Computed values

We ran r²SCAN+rVV10 on K3FeSe3 (space group P21/c) and found that its formation energy is -1.13 eV/atom.

We ran r²SCAN+rVV10 on intermetallic Y₂Bi (space group I4/mmm) and found that its reflectance (450 nm) is 41 %, its reflectance (550 nm) is 35 %, its reflectance (633 nm) is 35 % and its reflectance (650 nm) is 35 %.